Computed values

| crystal | space group | method | result |
|---|---|---|---|
| FeTiTe | F-43m | DFT-r2SCAN | ε∞ 19.2; ionic permittivity 16.1; refractive index 4.38; optical birefringence 0.000; sub-bandgap reflectance 0.395; electronic dipole polarizability 10.2 Å³ per formula unit |
| MoEuO4F | P21/c | DFT-HSE06 | ε∞ 3.42; refractive index 1.85; optical birefringence 0.050; sub-bandgap reflectance 0.089; electronic dipole polarizability 10.9 Å³ per formula unit |